Computed values

Calculations on a neutral Sn vacancy (next to 4 S and 2 Se) in a sheet of SnSSe (27-atom cell) with GGA-PBEsol yield a height difference Δz between the highest and lowest atoms of 4.124 Å, an average outward movement of the atoms coordinating the defect site of 0.349 Å and a maximum host-atom displacement of 1.335 Å.

With r²SCAN, we obtain for Zn$_5$Y (#191) an ω$_{max}$(Γ) without LO-TO splitting of 246 cm-1, a lowest optical phonon frequency of 77 cm-1 and a frequency ω for in-phase motion of yttrium and its periodic copies of 133 cm-1.

With r²SCAN, we obtain for NaBaIrH6 (F-43m) a hydrostatic piezoelectric charge coefficient of 0.0 pC/N, a largest shear piezoelectric strain constant of 39.0 pC/N and a max. thickness-shear k² of 19.0 %.

With r²SCAN, we obtain for SnLi$_8$O$_6$ (#8) an electron effective mass of 0.63 m_0.

With r2SCAN+U, we obtain for ReVBr$_3$Cl$_3$ (#143) a calculated direct gap E$_g$^dir of 1.23 eV.

In experiments on unstrained Al (Fm-3m), the band gap is 0 eV (a metal, no gap). With r²SCAN, we obtain for Al (Fm-3m) (-1% uniaxial strain along [110]) a calculated band-gap energy of 0.00 eV.

With an optimally tuned hybrid (PBE-based), we obtain for Sn$_2$HfO$_6$ (#58) a tuned SR EXX fraction of 25.8 % and a spatial spread of the Wannier orbital on which the hybrid functional is tuned of 0.86 Å².

Calculations on MgCs$_3$Cl$_5$ (#140) with r2SCAN+rVV10 yield an atomic volume of 33.8 Å^3/atom.

Calculations on a 2D slab of BiYSSe$_2$ (#160) (2L) with PBE+D3(BJ) (remark: doubtful) yield a surface ionization potential (IP) of 4.73 eV.

Calculations on ZrLuCN (#123) with r²SCAN yield a density ρ of 9.24 g cm⁻³, a decomposition energy (negative if stable) of 51 meV/atom, an atomization energy per atom of 7.09 eV per atom and a DOS at E$_F$ of 0.07 per eV per atom.

Calculations on the silver Σ5(310) tilt boundary with yttrium as a segregated impurity with VASP (PBEsol) yield a grain-boundary energy γ$_{GB}$ of -0.083 J m⁻², a W$_{sep}$ of 2.39 J m⁻², a segregation energy of the least strongly bound solute atom of -1.17 eV and an e$_{GB}$ of 1.19 Å.

With GGA-PBE, we obtain for Mg$_2$RbIO$_6$ (#162) a density ρ of 3.38 g cm⁻³, a decomposition energy (negative if stable) of -33 meV/atom and an atomization energy per atom of 3.95 eV per atom.